First-principles data

LiNbPt6 (#123) was studied in r²SCAN, where its Fermi-level density of states g(E_F) in the presence of SOC equals 0.65 per eV per atom and its spin-orbit-corrected cohesive energy E_coh equals 5.46 eV/atom. Within r²SCAN+rVV10, CsRb2SrBr5 (#71) is found to have a m_e* along a of 0.40 m₀, an electron m* (∥ c) of 0.41 m₀ and an electron effective mass along the b axis of 0.44 m₀. CaMnTi(PO4)3 (Cc) was studied in r²SCAN+U, where its hull distance equals 15 meV/atom and its density equals 3.09 g/cm^3. Within r²SCAN, Y3Al11 (#71) (remark: metallic, and in good metals electrons carry most of the heat) is found to have a Pugh's ductility index (B/G) of 1.96, a longitudinal acoustic velocity of 6.28 km/s, a speed of sound (transverse waves) of 3.46 km/s, an average sound velocity of 3.86 km/s, a Debye temperature θ_D of 428 K and a minimum lattice thermal conductivity of 1.0 W/(m·K). Within r²SCAN+rVV10 with HSE06 band edges, N replacing S (N_S) in SiSeS (#14) is found to have a number of unpaired electrons (q = 0) of 1 and a number of unpaired electrons (q = -1) of 0.00. Within OFR2, Sc4Mo4B5C (#1) (remark: doubtful: it includes the strain energy of another functional's geometry) is found to have a Sc2Mo2C3–Sc2Mo2B3 mixing energy (C2/m endmembers as reference) of 10.2 meV/atom. Within r²SCAN, NbRuPdPt (#47) is found to have an absorptive part of the interband relative permittivity at 3 eV of 28 and an absorptive part of the interband relative permittivity at 5 eV of 8.3. Within AM05, Zn6SSe5 (P3m1) is found to have a cell volume per atom of 22.6 Å³ per atom. Within r²SCAN+rVV10, fcc Ni(110) deposited on hexagonal CdS(11-20) (remark: this method failed a lab check: work of separation) is found to have a work of interfacial separation of 1.96 J/m^2. In3Ga2P2Sb3 (#160) (+0.5% uniaxial strain along [0001]) was studied in SevenNet-l3i5 (machine-learned potential), where its minimum optical phonon frequency ω_min at the Γ point (imaginary modes negative) equals 26.04 cm⁻¹. BaIr2Sn2 (#139) was studied in r²SCAN, where its reflectance (λ = 450 nm) equals 47 %, its reflectance (λ = 550 nm) equals 52 %, its reflectance (λ = 633 nm) equals 49 % and its reflectance (λ = 650 nm) equals 48 %. Within r²SCAN, Ca2Rh3Al9 (#63) is found to have a reflectance (λ = 450 nm) of 50 %, a reflectance (λ = 550 nm) of 42 %, a reflectance (λ = 633 nm) of 38 % and a reflectance (λ = 650 nm) of 37 %. Within r²SCAN, Cu2Au5Zn2 (#12) is found to have an absorptive part ε_2 of the interband dielectric function averaged from 800 to 2500 nm of 47. rock-salt TbTe(100) deposited on rock-salt ThSe(100) was studied in r²SCAN+rVV10, where its work of interfacial separation equals 1.10 J/m^2, its shortest interfacial contact distance equals 3.17 angstrom and its work function of the film minus that of the substrate equals 0.86 eV. Within r²SCAN, ScZr2Zn2 (Cmcm) is found to have a cell volume per atom of 19.4 Å³ per atom. Cs2NaAu3(CN)6 (#194) was studied in r²SCAN, where its energy separation ΔE to the next valence band equals 0.00 eV. C15H8FNO2 (P-1) was studied in r²SCAN+rVV10, where its density-of-states mass of conduction electrons equals 4.0 m₀, its N_C (300 K) equals 2e+20 cm^-3, its gap to the next-higher conduction band equals 0.11 eV, its effective mass (holes) equals 5.6 m₀, its m_h* (DOS) equals 4.2 m₀ and its 300 K effective density of valence-band states N_V equals 2.2e+20 cm^-3. Within PBEsol, In3Al2AsSb4 (#160) (at 2 GPa) is found to have a minimum optical phonon frequency ω_min at the Γ point (imaginary modes negative) of 24.72 cm⁻¹. CsRb2GeF7 (#127) was studied in r²SCAN shifted to the HSE06 gap, where its refractive index n (λ → ∞) equals 1.46, its high-frequency dielectric constant ε_∞ equals 2.12, its RI at 589 nm equals 1.46, its Δn(λ → ∞) equals 0.006, its birefringence (λ = 589 nm) equals 0.006 and its reciprocal dispersive power equals 99. tetragonal rutile SnO2 (on the r2SCAN structure) was studied in PBE0, where its calculated smallest direct band-gap energy E_g,dir equals 3.55 eV. In experiments on SnO2 (P42/mnm), the band gap is 3.5 eV (rutile). Within HSE06, VW (Fd-3m) (+1.5% biaxial strain in the (111) plane, other dimensions held) is found to have a minimum optical phonon frequency ω_min at the Γ point (imaginary modes negative) of 185.2 cm⁻¹. YPt3O6 (#65) was studied in HSE06, where its calculated band gap in one spin channel equals 1.33 eV. Within PBEsol, Ge4SSeTe2 (R3m) (at 3 GPa) is found to have a minimum optical phonon frequency ω_min at the Γ point (imaginary modes negative) of 22.34 cm⁻¹. Within r²SCAN, ScAlSi (#63) is found to have a net magnetic moment μ of 0.00 μB per atom.